{"formula": "4H-Ge", "case": "-2.4% [11-20] uniaxial strain", "xc": "LDA", "lowest zone-centre optic mode frequency (negative when imaginary) [cm^-1]": 46.39}
{"formula": "CoAl2Cr3S8", "sg": "R3m", "xc": "r2SCAN", "root-mean-square displacement of sulfur along the c axis at 298 K [Å]": 0.078, "root mean square atomic displacement (S, ⊥ c, 298 K) [Å]": 0.077}
{"formula": "Hg2GeSiAs4", "sg": "I-4", "xc": "r²SCAN+rVV10", "enthalpy of formation [eV per atom]": -0.01}
{"formula": "Bi2SbTe3", "sg": "P-3m1", "xc": "r²SCAN+rVV10", "rigidity modulus [GPa]": 20.0, "tensile modulus [GPa]": 49.9, "Poisson's ratio ν": 0.25, "density ρ [g/cc]": 7.50, "modulus of hydrostatic compression [GPa]": 31.1, "Ranganathan–Ostoja-Starzewski anisotropy index": 2.1}